Simulation summary

beta-Sn by PBEsol => volume of the conventional unit cell (4 atoms) 107.4 Å³
Sc3Hf (#187) by PET-OMAD-S (machine-learned potential) => unit-cell volume 91.65 Å³, number of formula units Z 1
BiNa2SbO6 (#146) by PBE => conventional cell volume (hexagonal axes, Z = 3) 430.8 Å³
InGaAlN3 (Cm) by PBEsol => cell volume V 147.1 Å³, number of formula units Z 2
MgCdSe2 (R3m) by PBEsol => cell volume (hexagonal axes) 326.1 Å³, number of atoms in the cell 12
AgInSn (F-43m) by LDA => volume of the unit cell 292.9 Å³, number of formula units Z 4
Li2BiSbO6 (P4/m) by r²SCAN => volume of the unit cell 119.3 Å³, number of formula units Z 1
Ba3Ca4Sn4 (Immm) by r²SCAN+rVV10 => conventional cell volume (22 atoms) 793.3 Å³
LiZr3Ni2N (Fd-3m) by PBEsol => conventional cell volume 1603 Å³, number of atoms in the cell 112
NbNa2SbO6 (#146) by PBE => unit cell volume (hexagonal axes, 30 atoms) 405.3 Å³
Zn2Ge (Fm-3m) by WC => unit-cell volume 210.0 Å³, number of atoms in the cell 12, volume per atom 17.50 Å³
InTe (#225) by r²SCAN => volume of the unit cell 241.9 Å³, number of atoms in the cell 8
LaPdInGa2 (F222) by r²SCAN => unit cell volume (20 atoms) 420.9 Å³
Ca2MnGeO6 (P21/c) by r²SCAN => volume of the conventional unit cell (Z = 2) 206.6 Å³
TiHfO4 (#26) by HSE06 => cell volume V 221.2 Å³, number of atoms in the cell 12, volume per atom 18.43 Å³
Ni2PtFe3 (#65) by SevenNet-0 (machine-learned potential) => unit cell volume 143.8 Å³, number of atoms in the cell 12
Fe6Mn2H (#225) by r²SCAN => unit cell volume (Z = 4) 385.2 Å³
TiCrPdO6 (#102) by r²SCAN => unit cell volume 182.7 Å³, number of formula units Z 2, volume per atom 10.15 Å³
low-temperature orthorhombic NaCN (Pmmn) by HSE06 => conventional cell volume 97.16 Å³, number of formula units Z 2
Sn4Ag2HfCa (#123) by PBE => unit cell volume 187.0 Å³, number of atoms in the cell 8
BeBaSbH (#156) by r²SCAN => cell volume 85.86 Å³, number of atoms in the cell 4, volume per atom 21.47 Å³
ZrZn4Sb2As2 (#123) by PBEsol => cell volume V (Z = 1) 195.9 Å³
GaInO3 (#8) by PBE => unit cell volume (20 atoms) 250.1 Å³
GaLiTe2 (#140) by PBEsol => cell volume V (16 atoms) 407.4 Å³
LaNiZn4 (P-6m2) by MACE-MPA-0 (machine-learned potential) => conventional cell volume 103.2 Å³, number of atoms in the cell 6
PbHgCu2Se4 (#121) by r²SCAN => conventional cell volume (Z = 2) 408.8 Å³
Ti2TaMoSi4 (Pmm2) by PBE => unit cell volume 121.1 Å³, number of formula units Z 1
NH4Lu2Be2F11 (#173) by r²SCAN => volume of the unit cell (40 atoms) 458.0 Å³
ZnCuAgSiTe4 (#82) by PET-MAD-S 1.6 (machine-learned potential) => conventional cell volume 452.3 Å³, number of atoms in the cell 16
GaInAg2O4 (#164) by WC => volume of the conventional unit cell 106.4 Å³, number of atoms in the cell 8
SnCoLa2 (#160) by PBEsol => volume of the unit cell (hexagonal axes, 12 atoms) 286.7 Å³
COTe (#160) by LDA+SOC => cell volume V (hexagonal axes) 210.9 Å³, number of atoms in the cell 9